Compound  Space group  System  Functional  Result
Rh2IrSb  I4/mmm  on the lattice of Rh2CoSb  HSE06  density of states within about 0.2 eV of the Fermi level 0.912 states/eV per atom; mean Fermi velocity 2.751 10⁵ m/s
potassium ferrate(V)  Pnma  -  r2SCAN+U  field gradient Vzz (Fe) -10.7 ×10²¹ V/m²; field gradient's asymmetry (Fe) 0.60